DFT results

| compound | method | remark | electronic dielectric constant | static dielectric constant |
|---|---|---|---|---|
| non-crystalline Ta0.75Al0.25O2.25 | r²SCAN+rVV10 | a learned potential made the glass | 3.82 | 15.8 |